1. orthorhombic BaAl<sub>4</sub>S<sub>7</sub> in Pmn2<sub>1</sub>, no. 31: r²SCAN (remark: signs depend on the cell's orientation) ions' part of the Pockels coefficient (r33) 1.50 pm/V, ions' part of the Pockels coefficient (r13) -0.78 pm/V, ions' part of the Pockels coefficient (r23) -0.32 pm/V, ions' part of the Pockels coefficient (r51) -0.07 pm/V, ions' part of the Pockels coefficient (r42) -0.10 pm/V
2. orthorhombic MgCd<sub>2</sub>Se<sub>3</sub> in Imm2, no. 44: r²SCAN and r²SCAN+rVV10 (remark: signs depend on the cell's orientation) ions' part of the Pockels coefficient (r51) 0.73 pm/V, ions' part of the Pockels coefficient (r13) 0.74 pm/V, ions' part of the Pockels coefficient (r42) -0.52 pm/V, ions' part of the Pockels coefficient (r23) -0.40 pm/V, ions' part of the Pockels coefficient (r33) 0.09 pm/V